Calculated properties

We ran mBEEF on scandium sesquisulfide [Fddd, no. 70] and found that its median energy of the optical transitions is 5.093 eV.

We ran MN15-L on Y<sub>2</sub>ScAlO<sub>6</sub> [R-3, no. 148] and found that its median energy of the optical transitions is 9.755 eV.

When Rb2KNb3O9 [P3m1] is calculated with PBEsol, the median energy of the optical transitions is 5.473 eV.

We ran PBEsol on Zn<sub>3</sub>CdSe<sub>4</sub> [Amm2, no. 38] and found that its median energy of the optical transitions is 4.924 eV and its energy of mixing from ZnSe and CdSe in the P42/mnm structure is 13.09 meV/atom.